First-principles data

Q: What does PET-OMAD-S (machine-learned potential) give for the Ca-Pt-Ga compound CaPtGa (#62)?
A: The cell volume V is 232.9 Å³ and the number of formula units Z is 4.

Task: estimate the r2SCAN result for Pt2Si (P-62m).
Answer: unit cell volume (9 atoms) 131.0 Å³

Q: What does PET-MAD-S 1.6 (machine-learned potential) give for the potassium rubidium copper phosphide KRb2Cu3P2 (#166)?
A: The cell volume (hexagonal axes, Z = 3) is 609.7 Å³.

Q: What does r2SCAN give for Cu24Al7Sb (Imm2)?
A: The unit cell volume (64 atoms) is 789.1 Å³ and the volume per atom is 12.33 Å³.